Q: What does r2SCAN+U give for OsFeSr₂O₆ (Fm3̄m)?
A: The average partial charge on strontium by Bader partitioning is 1.64 e, the average partial charge on iron by Bader partitioning is 1.94 e, the average partial charge on osmium by Bader partitioning is 2.35 e and the average partial charge on oxygen by Bader partitioning is -1.26 e.

Task: estimate the HSE06 result for Pu₂InBr₆ (P3̄1m).
Answer: calculated energy gap 0.63 eV